PBEsol gives AgInTeSe (space group Cc) (P1 configuration, 67% heteroatomic pairs) an energy relative to the I212121 ordering of -5.667 meV per atom.